{"formula": "YTi2Rh3", "sg": "P4/mmm", "xc": "DFT-PBEsol", "remark": "without LO-TO splitting", "highest Γ-point phonon frequency [cm^-1]": 279}
{"formula": "Ti4ZnCoN2", "sg": "Amm2", "case": "-2.4% biaxial strain in the (010) plane", "xc": "DFT-PBEsol", "remark": "without LO-TO splitting", "highest Γ-point phonon frequency [cm^-1]": 686}
{"formula": "monoclinic HfTiSe2Te2", "sg": "#6", "xc": "rVV10", "remark": "without LO-TO splitting", "highest Γ-point phonon frequency [cm^-1]": 251}
{"formula": "monoclinic Bi2TiO5", "sg": "#15", "xc": "DFT (r2SCAN)", "remark": "without LO-TO splitting", "highest Γ-point phonon frequency [cm^-1]": 791}
{"formula": "RbPbBi", "sg": "P63mc", "xc": "DFT (LDA)", "remark": "without LO-TO splitting", "highest Γ-point phonon frequency [cm^-1]": 126}
{"formula": "cristobalite-type PNO", "sg": "#24", "case": "+2% biaxial strain in the (010) plane", "xc": "DFT (r2SCAN)", "remark": "without LO-TO splitting", "highest Γ-point phonon frequency [cm^-1]": 1306}
{"formula": "tetragonal Mg2CuGaS4", "sg": "#121", "xc": "PET-OMAD-S (machine-learned potential)", "remark": "without LO-TO splitting", "highest Γ-point phonon frequency [cm^-1]": 371}
{"formula": "CrGa", "sg": "P213", "xc": "DFT (r2SCAN)", "remark": "not the ground state; doubtful; without LO-TO splitting", "highest Γ-point phonon frequency [cm^-1]": 333}
{"formula": "tetragonal Cd4SbAsBr2", "sg": "#82", "xc": "DFT-PBEsol", "remark": "without LO-TO splitting", "highest Γ-point phonon frequency [cm^-1]": 231}
{"formula": "KFe3(SeO4)2(OH)6", "sg": "R-3m", "xc": "r2SCAN+U", "remark": "without LO-TO splitting", "highest Γ-point phonon frequency [cm^-1]": 3581}
{"formula": "Mn2OsSi", "sg": "Pmmm", "case": "on the lattice of Mn2FeSi", "xc": "DFT-PBEsol", "remark": "without LO-TO splitting", "highest Γ-point phonon frequency [cm^-1]": 479}
{"formula": "Pt3Au2", "sg": "P-3m1", "case": "+2% biaxial strain in the (11-20) plane", "xc": "PET-OMAD-S (machine-learned potential)", "remark": "without LO-TO splitting", "highest Γ-point phonon frequency [cm^-1]": 149}
{"formula": "A15 V3Sb", "xc": "DFT (r2SCAN)", "remark": "without LO-TO splitting", "highest Γ-point phonon frequency [cm^-1]": 278}
{"formula": "orthorhombic SmCo2In", "sg": "#51", "xc": "DFT (r2SCAN)", "remark": "has imaginary modes; without LO-TO splitting", "highest Γ-point phonon frequency [cm^-1]": 252}
{"formula": "Ir2NiSn", "sg": "P4/mmm", "xc": "optB88-vdW", "remark": "without LO-TO splitting", "highest Γ-point phonon frequency [cm^-1]": 212}
{"formula": "monoclinic Sr2SiS4", "sg": "#11", "xc": "DFT (r2SCAN)", "remark": "has imaginary modes; without LO-TO splitting", "highest Γ-point phonon frequency [cm^-1]": 544}
{"formula": "monoclinic MgCdH2O2F2", "sg": "#6", "xc": "SevenNet-0 (machine-learned potential)", "remark": "without LO-TO splitting", "highest Γ-point phonon frequency [cm^-1]": 3520}
{"formula": "Ti3In2Se6", "sg": "C2/m", "xc": "DFT-PBEsol", "remark": "without LO-TO splitting", "highest Γ-point phonon frequency [cm^-1]": 321}
{"formula": "trigonal Li2Ti4O9", "sg": "#165", "xc": "hybrid DFT (HSE06)", "remark": "without LO-TO splitting", "highest Γ-point phonon frequency [cm^-1]": 871}
{"formula": "orthorhombic SrNiC2", "sg": "#38", "xc": "DFT (r2SCAN)", "remark": "without LO-TO splitting", "highest Γ-point phonon frequency [cm^-1]": 1518}
{"formula": "tetragonal CaTiO3", "xc": "DFT (r2SCAN)", "remark": "has imaginary modes; without LO-TO splitting", "highest Γ-point phonon frequency [cm^-1]": 843}
{"formula": "cubic TiTaCr4", "sg": "#216", "case": "+2% biaxial strain in the (110) plane", "xc": "DFT (r2SCAN)", "remark": "without LO-TO splitting", "highest Γ-point phonon frequency [cm^-1]": 403}
{"formula": "rhombohedral BaTiP2", "sg": "#166", "xc": "hybrid DFT (HSE06)", "remark": "without LO-TO splitting", "highest Γ-point phonon frequency [cm^-1]": 314}
{"formula": "γ-PdCl2", "xc": "r2SCAN+rVV10", "remark": "without LO-TO splitting", "highest Γ-point phonon frequency [cm^-1]": 338}
{"formula": "B11 TiAg", "sg": "#129", "case": "+1.6% uniaxial strain along [110]", "xc": "hybrid DFT (HSE06)", "remark": "without LO-TO splitting", "highest Γ-point phonon frequency [cm^-1]": 316}
{"formula": "rhombohedral YNb3(PO4)6", "sg": "#146", "xc": "DFT (r2SCAN)", "remark": "without LO-TO splitting", "highest Γ-point phonon frequency [cm^-1]": 1281}
{"formula": "Ir3NiSi2", "sg": "P-4m2", "xc": "DFT-PBEsol", "remark": "without LO-TO splitting", "highest Γ-point phonon frequency [cm^-1]": 415}
{"formula": "MgHf5", "sg": "P-62m", "xc": "MACE-MPA-0 (machine-learned potential)", "remark": "without LO-TO splitting", "highest Γ-point phonon frequency [cm^-1]": 249}
{"formula": "GeSeTe", "case": "ultrathin sheet, +0.5% biaxial strain in its plane", "xc": "SevenNet-0 (machine-learned potential)", "remark": "without LO-TO splitting", "highest Γ-point phonon frequency [cm^-1]": 214}
{"formula": "tetragonal AuAg2In", "sg": "#139", "xc": "HISS", "remark": "without LO-TO splitting", "highest Γ-point phonon frequency [cm^-1]": 146}
{"formula": "monoclinic K2U2O7", "sg": "#14", "xc": "DFT (r2SCAN)", "remark": "without LO-TO splitting", "highest Γ-point phonon frequency [cm^-1]": 776}
{"formula": "monoclinic In4PN3", "sg": "#8", "xc": "DFT (r2SCAN)", "remark": "without LO-TO splitting", "highest Γ-point phonon frequency [cm^-1]": 520}